{"formula": "monoclinic V2TiZrS8", "sg": "C2/m, monoclinic", "xc": "HSE06+D3(BJ)", "remark": "another spin order may be lower", "total magnetic moment [μB/formula unit]": 2.01}